DFT results

When V6MoFe in Cmmm is calculated with LAK (remark: doubtful: it includes the strain energy of another functional's geometry), the energy per atom referenced to the P4/mmm structure is -3.50 meV/atom.
We ran vdW-DF3-opt2 on Au2CdZn in P4/mmm (started as Cmmm) (remark: doubtful: it includes the strain energy of another functional's geometry) and found that its energy per atom referenced to the P4/mmm structure is 46.43 meV/atom.